DFT results

Task: estimate the r2SCAN+rVV10 result for the (101̄2) surface of CaSb₂Zn₂ (P3̄m1) (terminated by Sb over Zn, from the bulk band edges).
Answer: surface ionization potential (IP) 4.30 eV

Task: estimate the DFT-HSE06 result for the (0001) surface of ordered GaSe₀.₅S₀.₅ (P3̄m1) (terminated by S over Ga, from the bulk band edges).
Answer: surface ionization potential (IP) 5.93 eV

Task: estimate the r2SCAN+SOC result for the (100) surface of AuS₂Tl (P4/mbm) (14.8 Å thick).
Answer: surface ionization potential (IP) 5.28 eV

Task: estimate the r2SCAN+rVV10 result for the (110) surface of TlGaTe₂ (thallium gallium telluride) (I4/mcm).
Answer: surface ionization potential (IP) 4.50 eV